Calculated properties

Formula; Space group; Method; Result
NdNi6Ge4; #187; r2SCAN; "volumetric mass density 8.64 g/cm3; decomposition energy (negative if stable) 19 meV/atom; N(E_F) 0.61 per eV per atom"
Ba2Ru2ZnSb4; #2; r2SCAN; "volumetric mass density 6.73 g/cm3; decomposition energy (negative if stable) 90 meV/atom; cohesive energy 3.75 eV/atom; N(E_F) 0.28 per eV per atom"